Q: What does rVV10 give for MoZrHfTe₆ (P3m1)?
A: The elastic stiffness constant C33 is 45.54 GPa, the elastic stiffness constant C44 is 18.95 GPa and the isotropic Poisson ratio (VRH) is 0.238.

Q: What does PBEsol give for Nb₄N₃ (R3̄m)?
A: The elastic stiffness constant C33 is 431.9 GPa, the elastic stiffness constant C44 is 132.9 GPa, the isotropic Poisson ratio (VRH) is 0.309, the polycrystalline P-wave velocity is 7.388 km/s, the transverse acoustic velocity v_T in polycrystalline form is 3.882 km/s and the Debye temperature (elastic) is 568.4 K.